DFT results

Sr7Sn(BO3)6 (R-3) (300 K) was studied in r²SCAN, where its a-axis lattice thermal conductivity of a single 100 nm grain equals 1.0 W/(m K), its lattice thermal conductivity along the b axis within a single 100 nm grain equals 1.0 W/(m K) and its κ_L along c in a single 100 nm grain equals 1.2 W/(m K).

Within r2SCAN+rVV10, 1T-Gd2CCl2 (300 K) is found to have an a-axis lattice thermal conductivity of a single 100 nm grain of 5.6 W/(m K), a lattice thermal conductivity along the b axis within a single 100 nm grain of 5.6 W/(m K) and a κ_L along c in a single 100 nm grain of 0.54 W/(m K).

In2SbP (I-42d) (600 K) was studied in r2SCAN+rVV10, where its a-axis lattice thermal conductivity of a single 100 nm grain equals 2.7 W/(m K), its lattice thermal conductivity along the b axis within a single 100 nm grain equals 2.7 W/(m K) and its κ_L along c in a single 100 nm grain equals 2.4 W/(m K).

Li3CuO3 (P42/mnm) (at 300 K) was studied in r²SCAN, where its a-axis lattice thermal conductivity of a single 100 nm grain equals 4.1 W/(m K), its lattice thermal conductivity along the b axis within a single 100 nm grain equals 4.1 W/(m K) and its κ_L along c in a single 100 nm grain equals 3.8 W/(m K).

Ca2MnWN4 (Pmn2_1) (600 K) was studied in r²SCAN, where its a-axis lattice thermal conductivity of a single 100 nm grain equals 3.7 W/(m K), its lattice thermal conductivity along the b axis within a single 100 nm grain equals 2.4 W/(m K) and its κ_L along c in a single 100 nm grain equals 3.8 W/(m K).

Be2GeSiP4 (I-4) (at 300 K) was studied in r²SCAN, where its a-axis lattice thermal conductivity of a single 100 nm grain equals 19 W/(m K), its lattice thermal conductivity along the b axis within a single 100 nm grain equals 19 W/(m K) and its κ_L along c in a single 100 nm grain equals 16 W/(m K).

MgIn2SnO6 (R3) (at 300 K) was studied in r²SCAN, where its a-axis lattice thermal conductivity of a single 100 nm grain equals 5.4 W/(m K), its lattice thermal conductivity along the b axis within a single 100 nm grain equals 5.4 W/(m K) and its κ_L along c in a single 100 nm grain equals 5.2 W/(m K).

Within r2SCAN+U, MgMnSiO5 (P-1) (at 300 K) is found to have an a-axis lattice thermal conductivity of a single 100 nm grain of 3.5 W/(m K), a lattice thermal conductivity along the b axis within a single 100 nm grain of 3.0 W/(m K) and a κ_L along c in a single 100 nm grain of 2.7 W/(m K).

Within r²SCAN, Al2O3 (C2/m) (600 K) is found to have an a-axis lattice thermal conductivity of a single 100 nm grain of 9.2 W/(m K), a lattice thermal conductivity along the b axis within a single 100 nm grain of 11 W/(m K) and a κ_L along c in a single 100 nm grain of 6.0 W/(m K).

ZnSiP (C2/m) (300 K) was studied in r²SCAN, where its a-axis lattice thermal conductivity of a single 100 nm grain equals 12 W/(m K), its lattice thermal conductivity along the b axis within a single 100 nm grain equals 14 W/(m K) and its κ_L along c in a single 100 nm grain equals 2.8 W/(m K).

Within r2SCAN+rVV10, Nb2Se9 (P-1) (300 K) is found to have an a-axis lattice thermal conductivity of a single 100 nm grain of 1.0 W/(m K), a lattice thermal conductivity along the b axis within a single 100 nm grain of 0.84 W/(m K) and a κ_L along c in a single 100 nm grain of 0.82 W/(m K).

Within r2SCAN+U, GaCrSnO6 (P4_2nm) (600 K) is found to have an a-axis lattice thermal conductivity of a single 100 nm grain of 3.0 W/(m K), a lattice thermal conductivity along the b axis within a single 100 nm grain of 3.0 W/(m K) and a κ_L along c in a single 100 nm grain of 2.9 W/(m K).

Ba3AlP3 (Cmce) (600 K) was studied in r2SCAN+rVV10, where its a-axis lattice thermal conductivity of a single 100 nm grain equals 0.70 W/(m K), its lattice thermal conductivity along the b axis within a single 100 nm grain equals 0.68 W/(m K) and its κ_L along c in a single 100 nm grain equals 0.69 W/(m K).

defect chalcopyrite CdGa2Te4 (I-4) (at 600 K) was studied in r2SCAN+rVV10, where its a-axis lattice thermal conductivity of a single 100 nm grain equals 1.1 W/(m K), its lattice thermal conductivity along the b axis within a single 100 nm grain equals 1.1 W/(m K) and its κ_L along c in a single 100 nm grain equals 1.2 W/(m K).

Within r²SCAN, Li2MgSiO4 (P2_1/c) (600 K) is found to have an a-axis lattice thermal conductivity of a single 100 nm grain of 4.4 W/(m K), a lattice thermal conductivity along the b axis within a single 100 nm grain of 3.9 W/(m K) and a κ_L along c in a single 100 nm grain of 4.3 W/(m K).

double perovskite Sr2TmSbO6 (600 K) was studied in r²SCAN, where its a-axis lattice thermal conductivity of a single 100 nm grain equals 1.7 W/(m K), its lattice thermal conductivity along the b axis within a single 100 nm grain equals 1.7 W/(m K) and its κ_L along c in a single 100 nm grain equals 1.7 W/(m K).